Simulation summary

Task: estimate the r²SCAN result for In₅GeS₄ (I4/m).
Answer: volume of the conventional unit cell 448.3 Å³ and number of atoms in the cell 20